Calculated properties

yttrium gallium sulfide Y$_{2}$Ga$_{2}$S [C2/m] | PET-MAD-S 1.6 (machine-learned potential) | cell volume 211.6 Å³ | number of formula units Z 2